Computed values

- TiAl3-type NbGa3: MACE-MPA-0 (machine-learned potential) volume of the conventional unit cell 126.2 Å³, number of atoms in the cell 8
- K2Cu2TiS4 (P42/mcm): r2SCAN meta-GGA volume of the conventional unit cell 393.7 Å³, number of formula units Z 2, volume per atom 21.87 Å³
- ZrSn (Fm-3m): r2SCAN meta-GGA volume of the conventional unit cell 199.4 Å³, number of atoms in the cell 8
- SrRuP (P4/nmm): SevenNet-0 (machine-learned potential) volume of the conventional unit cell 151.9 Å³, number of formula units Z 2, volume per atom 25.32 Å³
- NaAg3SnSe4 (P-43m): MS1 volume of the conventional unit cell 266.3 Å³, number of formula units Z 1
- SrMgCdP2 (P3m1): r²SCAN+rVV10 volume of the conventional unit cell (Z = 1) 116.4 Å³
- BePdBr4 (C2/c): HSE06+D3 volume of the conventional unit cell (24 atoms) 612.2 Å³, volume per atom 25.51 Å³
- AlIn3Ga2Te6 (Cm): DFT-LDA volume of the conventional unit cell (Z = 2) 637.1 Å³